Simulation summary

orthorhombic Mg2SnGeN4 (Pmn21), V_Sn defect, Δμ from equilibrium with the host's decomposition products by r2SCAN with HSE06 band edges (remark: further charges may be stable) => formation energy with Fermi level in mid gap 6.17 eV
triclinic Ag2CdZn3Ga2S8 (P1), V_S defect, Wyckoff 1a (0.39, 0.01, 0.01), at the chemical potential limit that most favors the defect by r2SCAN with HSE06 band edges (remark: further charges may be stable) => formation energy with Fermi level in mid gap 2.20 eV